Ga₄Sc₂ZrHfSb₄ (space group I4mm) / r²SCAN-L / DOS within ~0.4 eV of E_F 0.537 states/eV per atom / energy relative to the composition-weighted average of HfSc₃Ga₄Sb₄ and HfZr₃Ga₄Sb₄ in their I4mm forms 18.05 meV per atom
Zn₄YCa (space group Immm), neutral point defect Yᵢ, 24-site supercell / vdW-DF-cx / DOS within ~0.4 eV of E_F 0.642 states/eV per atom